Simulation summary

Crystal  Symmetry  System  Method  Result
TlTiHF6  P1  -  r²SCAN  E$_{hull}$ 11 meV atom⁻¹; atomisation energy per atom 4.48 eV/atom; crystal density 4.59 g cm⁻³; formation energy with SOC -2.855 eV/atom
AlGaLaZn$_{2}$  Imm2, #44  (100) surface plane, 10.5-Å-thick slab  GGA-PBEsol  density of states within about 0.2 eV of the Fermi energy 0.582 states/eV per atom